AgAu$_2$Ba$_8$N (Cmmm, No. 65) | r²SCAN | states at Fermi level with spin-orbit coupling: 0.81 per eV per atom